First-principles data

1. Ga<sub>27</sub>As<sub>26</sub>N [P1, no. 1], V<sub>As</sub> center, site 1a: 0.87 0.5 0.22: DD-RSH-CAM (3+/+) defect level above the top of the valence band 0.02 eV, (3+/+) defect level below the bottom of the conduction band 1.16 eV, (+/−) defect level above the top of the valence band 0.73 eV, (+/−) defect level below the bottom of the conduction band 0.45 eV
2. AgNb<sub>3</sub>O<sub>8</sub> [Ibam, no. 72], Co<sub>Nb</sub> center, on the 8j site with fractional coordinates 0.24, 0.23, 0: hybrid DFT (HSE06) (remark: further charges may be stable) (0/−) defect level above the top of the valence band 0.13 eV, (0/−) defect level below the bottom of the conduction band 2.91 eV, (−/2−) defect level above the top of the valence band 0.49 eV, (−/2−) defect level below the bottom of the conduction band 2.55 eV, (2−/3−) defect level above the top of the valence band 1.59 eV, (2−/3−) defect level below the bottom of the conduction band 1.45 eV
3. bridgmanite (magnesium metasilicate) [Pnma, no. 62], V<sub>Mg</sub> center: hybrid DFT (HSE06) (remark: further charges may be stable) (3+/2+) defect level above the top of the valence band 0.11 eV, (3+/2+) defect level below the bottom of the conduction band 7.82 eV, (2+/2−) defect level above the top of the valence band 1.35 eV, (2+/2−) defect level below the bottom of the conduction band 6.59 eV
4. β-K2SO4-type barium orthosilicate, K<sub>Ba</sub> center, 4c position, (x, y, z) = (0.34, 0.25, 0.92): r2SCAN with HSE06 band edges (remark: further charges may be stable) (0/−) defect level above the top of the valence band 1.12 eV, (0/−) defect level below the bottom of the conduction band 5.30 eV
5. neodymium hydroxysulfate [P2<sub>1</sub>/c, no. 14], Ca<sub>Nd</sub> center: DD-RSH-CAM (remark: further charges may be stable; 4f levels left out) (0/−) defect level above the top of the valence band 2.73 eV, (0/−) defect level below the bottom of the conduction band 6.88 eV
6. LaSb3Te6 [P21/m], La vacancy: hybrid DFT (HSE06) (0/−) defect level above the top of the valence band 0.00 eV, (0/−) defect level below the bottom of the conduction band 0.83 eV, (−/3−) defect level above the top of the valence band 0.28 eV, (−/3−) defect level below the bottom of the conduction band 0.56 eV
7. melt-quenched amorphous GaO (atomic ratio Ga:O = 40:60), electrons trapped by the film itself, average over sites: hybrid DFT (HSE06) (remark: this method failed its lab check; a learned potential made the glass; often metastable) (0/2−) defect level above the top of the valence band 4.27 eV, (0/2−) defect level below the bottom of the conduction band -0.53 eV
8. Cu<sub>2</sub>HgGeTe<sub>2</sub>Se<sub>2</sub> [C2, no. 5], V<sub>Cu</sub> center: r2SCAN+rVV10 with HSE06 band edges (0/−) defect level above the top of the valence band 0.06 eV, (0/−) defect level below the bottom of the conduction band 0.36 eV
9. La<sub>6</sub>WO<sub>12</sub> [R-3, no. 148], La<sub>W</sub> center: r2SCAN with HSE06 band edges (remark: further charges may be stable) (2−/3−) defect level above the top of the valence band 1.09 eV, (2−/3−) defect level below the bottom of the conduction band 3.48 eV
10. Li2CN2 [I4/mmm], Cd on Li's site: hybrid DFT (HSE06) (+/−) defect level above the top of the valence band 3.20 eV, (+/−) defect level below the bottom of the conduction band 1.69 eV
11. Sr<sub>3</sub>ZnPtO<sub>6</sub> [R-3c, no. 167], Pt<sub>Zn</sub> center: r2SCAN with HSE06 band edges (−/2−) defect level above the top of the valence band 3.68 eV, (−/2−) defect level below the bottom of the conduction band 0.72 eV
12. zircon-type hafnium silicate, H<sub>i</sub>–V<sub>O</sub> center: hybrid DFT (HSE06) (remark: the atom fills the vacancy) (3+/+) defect level above the top of the valence band 2.22 eV, (3+/+) defect level below the bottom of the conduction band 5.02 eV, (+/−) defect level above the top of the valence band 5.56 eV, (+/−) defect level below the bottom of the conduction band 1.69 eV
13. corundum-type indium sulfide, Zn<sub>In</sub> center: hybrid DFT (HSE06) (3+/−) defect level above the top of the valence band 0.75 eV, (3+/−) defect level below the bottom of the conduction band 0.65 eV
14. alpha-Mg2V2O7 [P21/c], Mo on V's site, site 4e at 0.36 0.74 0.03: hybrid DFT (HSE06) (remark: further charges may be stable) (+/0) defect level above the top of the valence band 3.77 eV, (+/0) defect level below the bottom of the conduction band 1.02 eV
15. Rb<sub>2</sub>TbScTe<sub>4</sub> [P2/m, no. 10], V<sub>Te</sub> center, 2n site at (0.28, 0.5, 0.31): DD-RSH-CAM (remark: further charges may be stable; 4f levels left out) (2+/+) defect level above the top of the valence band 1.38 eV, (2+/+) defect level below the bottom of the conduction band 0.73 eV
16. ZnPt<sub>3</sub>O<sub>6</sub> [Cmmm, no. 65], V<sub>O</sub> center, Wyckoff site 8p, x = 0.21, y = 0.37, z = 0: DD-RSH-CAM (remark: further charges may be stable) (0/−) defect level above the top of the valence band 0.30 eV, (0/−) defect level below the bottom of the conduction band 1.06 eV, (−/2−) defect level above the top of the valence band 1.25 eV, (−/2−) defect level below the bottom of the conduction band 0.11 eV
17. MgHgSn<sub>2</sub>As<sub>4</sub> [I-4, no. 82], C<sub>As</sub> center: DD-RSH-CAM (0/−) defect level above the top of the valence band 0.01 eV, (0/−) defect level below the bottom of the conduction band 0.49 eV
18. ScInTe<sub>3</sub> [Cmc2<sub>1</sub>, no. 36], Zr<sub>Sc</sub> center: hybrid DFT (HSE06) (+/0) defect level above the top of the valence band 0.70 eV, (+/0) defect level below the bottom of the conduction band 0.46 eV
19. ordered Hg<sub>0.5</sub>Zn<sub>0.5</sub>S [P-4m2, no. 115], H<sub>i</sub> center: hybrid DFT (HSE06) (+/0) defect level above the top of the valence band 1.54 eV, (+/0) defect level below the bottom of the conduction band 0.00 eV
20. Ti<sub>3</sub>O<sub>3</sub>N<sub>2</sub> [Cm, no. 8], Cl<sub>O</sub> center, site 2a: 0.91 0 0.56: r2SCAN with HSE06 band edges (remark: further charges may be stable) (+/0) defect level above the top of the valence band 2.96 eV, (+/0) defect level below the bottom of the conduction band 0.01 eV
21. gallium nitride, V<sub>N</sub>–C<sub>N</sub> center: hybrid DFT (HSE06) (2+/0) defect level above the top of the valence band 0.89 eV, (2+/0) defect level below the bottom of the conduction band 2.30 eV
22. Cd<sub>2</sub>ZnS<sub>3</sub> [Imm2, no. 44], S<sub>Zn</sub> center: DD-RSH-CAM (0/−) defect level above the top of the valence band 2.20 eV, (0/−) defect level below the bottom of the conduction band 0.76 eV, (−/2−) defect level above the top of the valence band 2.43 eV, (−/2−) defect level below the bottom of the conduction band 0.53 eV
23. HgZn<sub>2</sub>Se<sub>3</sub> [Cc, no. 9], Li<sub>Hg</sub> center: r2SCAN+rVV10 with HSE06 band edges (0/−) defect level above the top of the valence band 0.04 eV, (0/−) defect level below the bottom of the conduction band 1.40 eV
24. Ba<sub>3</sub>SrSb<sub>2</sub>O<sub>9</sub> [P-1, no. 2], V<sub>Sr</sub> center, crystallographic site 1b, atomic coordinates (0, 0, 0.5): hybrid DFT (HSE06) (4+/3+) defect level above the top of the valence band 0.81 eV, (4+/3+) defect level below the bottom of the conduction band 4.31 eV
25. alpha-magnesium sulfate, F<sub>O</sub> center, 8f site at (0, 0.25, 0.06): hybrid DFT (HSE06) (+/−) defect level above the top of the valence band 3.74 eV, (+/−) defect level below the bottom of the conduction band 4.05 eV
26. barium azide [P2<sub>1</sub>/m, no. 11], Si<sub>N</sub> center, on the 2e position, fractional coordinates 0.35, 0.25, 0.89: DD-RSH-CAM (3+/2+) defect level above the top of the valence band 2.27 eV, (3+/2+) defect level below the bottom of the conduction band 4.58 eV, (0/−) defect level above the top of the valence band 3.67 eV, (0/−) defect level below the bottom of the conduction band 3.18 eV
27. Cs2Te3 [Cmc21], O on Te's site, site 8b at 0.25 0.33 0.85: hybrid DFT (HSE06) (remark: further charges may be stable) (2+/0) defect level above the top of the valence band 0.22 eV, (2+/0) defect level below the bottom of the conduction band 0.94 eV
28. MgAgAs-type TiPtGe, N<sub>Ge</sub> center: r2SCAN with HSE06 band edges (+/0) defect level above the top of the valence band 0.32 eV, (+/0) defect level below the bottom of the conduction band 1.31 eV, (0/−) defect level above the top of the valence band 0.63 eV, (0/−) defect level below the bottom of the conduction band 1.00 eV, (−/2−) defect level above the top of the valence band 0.75 eV, (−/2−) defect level below the bottom of the conduction band 0.88 eV
29. K<sub>2</sub>MgH<sub>4</sub> [I4/mmm, no. 139], Cu<sub>Mg</sub> center: r2SCAN with HSE06 band edges (remark: further charges may be stable) (3+/2+) defect level above the top of the valence band 0.63 eV, (3+/2+) defect level below the bottom of the conduction band 3.88 eV, (2+/+) defect level above the top of the valence band 0.74 eV, (2+/+) defect level below the bottom of the conduction band 3.78 eV, (+/0) defect level above the top of the valence band 2.42 eV, (+/0) defect level below the bottom of the conduction band 2.09 eV
30. tetragonal yttrium niobate, Mg<sub>Y</sub> center: hybrid DFT (HSE06) (2+/+) defect level above the top of the valence band 0.82 eV, (2+/+) defect level below the bottom of the conduction band 4.63 eV, (+/−) defect level above the top of the valence band 1.19 eV, (+/−) defect level below the bottom of the conduction band 4.27 eV
31. Sc2TeO6 [P42/mnm], Sb on Te's site: DD-RSH-CAM (remark: further charges may be stable) (0/−) defect level above the top of the valence band 1.55 eV, (0/−) defect level below the bottom of the conduction band 4.41 eV
32. 4H-SiC [P63mc], C on Si's site next to vanadium (V, which isn't a vacancy) on Si's site: hybrid DFT (HSE06) (+/0) defect level above the top of the valence band 0.94 eV, (+/0) defect level below the bottom of the conduction band 2.20 eV, (0/−) defect level above the top of the valence band 2.04 eV, (0/−) defect level below the bottom of the conduction band 1.10 eV